Calculated properties

Crystal & Space group & Method & Result \\
\hline
Ni4As3P5 & R3 & DFT-PBEsol & unit-cell volume (hexagonal axes) 502.9 Å³; number of atoms in the cell 36 \\
Hf2NbAg & P4/mmm & DFT (LDA) & unit cell volume (Z = 1) 73.62 Å³ \\